formula  space group  system  method  remark  result
CsMg₈NaSb₂Te₆  P-3m1  -  optB86b-vdW  -  density 3.77 g/cm³; energy above competing phases 30 meV/atom
Na2LiGe3SeS5  P-1  -  HSE06  -  calculated band gap 2.85 eV
Br₅Ca₂CdI  Cm  +2.4% [010] uniaxial strain, lateral dimensions fixed  rVV10  -  energy relative to the unstrained cell 2.455 meV/atom; uniaxial stress, positive in tension 0.980 GPa
Rb2MgZn3F12  R-3m  -  r2SCAN  -  volume 14.8 Å³/atom
AuLaSb  P6₃/mmc  mobile holes (h⁺)  r2SCAN with spin–orbit coupling  The undoped crystal's own electrons and holes change the coefficient by 10 μV/K or more up to 10²⁰ per cm³ at 300 K, up to 10²⁰ at 600 K and up to 10²⁰ at 900 K, and the second set's often at heavier doping and lower temperature too. Those values, of which some even have their sign reversed, hang on the overlap, and on giving electrons and holes the same relaxation time. r2SCAN can close a real gap  highest power factor over relaxation time (600 K) 4.8 ×10¹⁰ W/(m K² s)
Ga₃La₄Mg  P4/mmm  -  r2SCAN  -  absorption of a small sphere in water (400 to 700 nm) 15 μm²/μm³; absorption of a small sphere in water (700 to 1350 nm) 4.1 μm²/μm³
double perovskite Sr2AlTaO6  Fm-3m  electrons  r2SCAN with spin–orbit coupling  -  Seebeck coefficient at 300 K (doping 1e+18 per cm³) -560 μV/K; Seebeck coefficient at 300 K (doping 1e+19 per cm³) -363 μV/K; Seebeck coefficient at 300 K (doping 1e+20 per cm³) -180 μV/K; Seebeck coefficient at 300 K (doping 1e+21 per cm³) -64 μV/K
MoAl  P63/mmc  -  PBEsol+DMFT  -  largest lasting moment of a d shell in the paramagnet 0.120 μB; largest instantaneous moment of a d shell 1.772 μB; mass enhancement of the quasiparticles 1.136
F₆Hg₃Ru  P-31m  -  r2SCAN  -  states at the Fermi level 0.18 per eV per atom
Ga2Al4CrV4SiO24  P1  -  r2SCAN  -  density 3.58 g/cm³; energy above competing phases 30 meV/atom; cohesive energy 5.81 eV/atom
ThCu4Al8  I4/mmm  (101) surface  r2SCAN  -  adsorption energy of whole H2 in r2SCAN -0.17 eV
hexagonal Y2O2S  P-3m1  -  r2SCAN  -  bulk over shear modulus 1.79; longitudinal sound speed 6.72 km/s; transverse sound speed 3.80 km/s; mean sound speed 4.23 km/s; Debye temperature 495 K; minimum lattice thermal conductivity 1.2 W/(m K)